We ran HSE06 on MgCo2Si [Fm-3m, No. 225] and found that its density of states within about 0.2 eV of the Fermi level is 0.211 states/eV per atom and its mean Fermi velocity is 3.820 10⁵ m/s.
We ran r2SCAN-L on ordered AlP0.5As0.5 [R-3m, No. 166] and found that its density of states within about 0.2 eV of the Fermi level is 0.303 states/eV per atom.
When NbSn2Se3S3 [R3, No. 146] is calculated with HSE06+D3(BJ), the density of states within about 0.2 eV of the Fermi level is 0.172 states/eV per atom.
When ordered Ti0.75Hf0.25C [Cmmm, No. 65] (-2% biaxial strain in the (001) plane) is calculated with r2SCAN, the density of states within about 0.2 eV of the Fermi level is 0.129 states/eV per atom and the mean in-plane stress, positive in tension is -12.27 GPa.
We ran TM on TiVN2 [R-3m, No. 166] (-2.25% biaxial strain in the (0001) plane, other dimensions held) and found that its density of states within about 0.2 eV of the Fermi level is 0.552 states/eV per atom.
When Ti2NbSi2 [P4/mbm, No. 127] (+3% uniaxial strain along [110], other dimensions held) is calculated with r2SCAN+SOC, the density of states within about 0.2 eV of the Fermi level is 0.461 states/eV per atom, the energy relative to the unstrained cell is 13.71 meV/atom and the uniaxial stress, positive in tension is 9.149 GPa.
We ran PBEsol on Fe7Ga [I4/mmm, No. 139] (-1.5% biaxial strain in the (110) plane) and found that its density of states within about 0.2 eV of the Fermi level is 1.068 states/eV per atom, its spin polarisation near the Fermi level is 0.24 %, its largest spin moment on one atom is 2.315 μB, its energy relative to the unstrained cell is 3.162 meV/atom and its mean in-plane stress, positive in tension is -2.866 GPa.
When Pt3Cd2Cu [P-3m1] (on the lattice of Pt3Ag2Cu) is calculated with HSEsol, the density of states within about 0.2 eV of the Fermi level is 0.392 states/eV per atom.
We ran r2SCAN on KMnS2 [I-4m2] (remark: not the ground state) and found that its density of states within about 0.2 eV of the Fermi level is 0.404 states/eV per atom, its mean Fermi velocity is 3.333 10⁵ m/s, its spin polarisation near the Fermi level is 100 % and its largest spin moment on one atom is 3.843 μB.
When Co7Ni [P-6m2, No. 187] is calculated with BEEF-vdW, the density of states within about 0.2 eV of the Fermi level is 0.848 states/eV per atom, the spin polarisation near the Fermi level is -65.47 % and the largest spin moment on one atom is 1.627 μB.
When the (110) facet of NiO2F [C222_1, No. 20] (11.9 Å film) is calculated with MS-PBEl, the density of states within about 0.2 eV of the Fermi level is 0.215 states/eV per atom, the spin polarisation near the Fermi level is 97.63 % and the largest spin moment on one atom is 1.377 μB.
When CoNi2Cu5 [C2/m, No. 12] is calculated with PBEsol, the density of states within about 0.2 eV of the Fermi level is 0.998 states/eV per atom, the spin polarisation near the Fermi level is -63.99 % and the largest spin moment on one atom is 1.611 μB.
We ran PBEsol on AlNiP [P63/mmc] and found that its density of states within about 0.2 eV of the Fermi level is 0.469 states/eV per atom.
We ran PBEsol on L12 ZnPt3 [Pm-3m] and found that its density of states within about 0.2 eV of the Fermi level is 0.850 states/eV per atom and its mean Fermi velocity is 4.483 10⁵ m/s.
We ran r2SCAN on InAlPSb [P2_1/m, No. 11] (+1% biaxial strain in the (001) plane) and found that its density of states within about 0.2 eV of the Fermi level is 0.285 states/eV per atom, its energy relative to the unstrained cell is 1.203 meV/atom and its mean in-plane stress, positive in tension is 0.865 GPa.
When CoAu4Cu5 [P3m1, No. 156] is calculated with LDA, the density of states within about 0.2 eV of the Fermi level is 0.518 states/eV per atom, the spin polarisation near the Fermi level is -40.06 % and the largest spin moment on one atom is 1.821 μB.
When NbCrN [P4/nmm] (-0.8% biaxial strain in the (100) plane) is calculated with revTPSS, the density of states within about 0.2 eV of the Fermi level is 0.371 states/eV per atom.
When TaFeIrZn [F-43m, No. 216] is calculated with LDA, the density of states within about 0.2 eV of the Fermi level is 0.203 states/eV per atom, the mean Fermi velocity is 2.610 10⁵ m/s, the shear modulus (Hill average) is 107.7 GPa, the Young's modulus (Hill average) is 285.5 GPa, the elastic constant C11 is 372.7 GPa and the elastic constant C12 is 221.9 GPa.
When a (100) film of CaCo2Si2 (about 10 Å thick, with Zn for the outermost Co) is calculated with HISS, the density of states within about 0.2 eV of the Fermi level is 0.342 states/eV per atom.
We ran r2SCAN+SOC on the (001) facet of LaAu4 [I4/mmm, No. 139] (9.7 Å film) and found that its density of states within about 0.2 eV of the Fermi level is 0.370 states/eV per atom.
We ran r2SCAN on the (110) facet of C49-TiSi2 (17.0 Å film) and found that its density of states within about 0.2 eV of the Fermi level is 0.316 states/eV per atom.
When CuPt [P4/mmm, No. 123] is calculated with r2SCAN-L, the density of states within about 0.2 eV of the Fermi level is 1.006 states/eV per atom and the mean Fermi velocity is 3.718 10⁵ m/s.
When CuSnAs [R-3m] is calculated with r2SCAN+rVV10, the density of states within about 0.2 eV of the Fermi level is 0.261 states/eV per atom.
When W3TaB4 [Amm2, No. 38] (+3% biaxial strain in the (100) plane, other dimensions held) is calculated with r2SCAN, the density of states within about 0.2 eV of the Fermi level is 0.336 states/eV per atom, the energy relative to the unstrained cell is 43.30 meV/atom and the mean in-plane stress, positive in tension is 20.54 GPa.
When TaVSi2 [P2/m, No. 10] is calculated with HSE06, the density of states within about 0.2 eV of the Fermi level is 0.401 states/eV per atom and the mean Fermi velocity is 7.229 10⁵ m/s.
We ran AM05 on Ti3NbC3N [Amm2, No. 38] and found that its density of states within about 0.2 eV of the Fermi level is 0.325 states/eV per atom.
When Pd2CoNi [C2/m, No. 12] is calculated with r2SCAN, the density of states within about 0.2 eV of the Fermi level is 0.658 states/eV per atom, the mean Fermi velocity is 3.635 10⁵ m/s, the spin polarisation near the Fermi level is -60.35 % and the largest spin moment on one atom is 2.130 μB.
We ran WC on CoCuAl2 [I4/mmm] and found that its density of states within about 0.2 eV of the Fermi level is 0.478 states/eV per atom.
We ran HSE06 on Ca2Co2O5 [P4/mmm, No. 123] (remark: not the ground state; doubtful) and found that its density of states within about 0.2 eV of the Fermi level is 0.083 states/eV per atom, its spin polarisation near the Fermi level is 100 % and its largest spin moment on one atom is 2.025 μB.
When PdNiCuSi [I-4m2] (on the lattice of PdNiCuGa) is calculated with HSE12, the density of states within about 0.2 eV of the Fermi level is 0.277 states/eV per atom, the spin polarisation near the Fermi level is -8.36 % and the largest spin moment on one atom is 0.899 μB.
When Mn2Co3Sn [P-3m1, No. 164] is calculated with WC, the density of states within about 0.2 eV of the Fermi level is 0.425 states/eV per atom, the spin polarisation near the Fermi level is 77.04 % and the largest spin moment on one atom is 2.990 μB.
We ran HSE06 on In2BiSe [R-3m, No. 166] and found that its density of states within about 0.2 eV of the Fermi level is 0.331 states/eV per atom and its mean Fermi velocity is 10.61 10⁵ m/s.